First-principles data

crystal, theory, remark, mass per unit volume [g/cc], average atomic coordination, average distance between bonded atoms [Å], per-atom formation energy [eV/atom]
amorphous Fe85B15, r²SCAN, a learned potential made the glass, 7.419, 12.224, 2.500, 0.064